Calculated properties

Calculations on Cd$_4$Na$_4$As$_3$P (P-43m) with LC-ωPBE (remark: doubtful: it includes the strain energy of another functional's geometry) yield a NaCdAs–NaCdP mixing energy (F-43m endmembers as reference) of 2.287 meV/atom.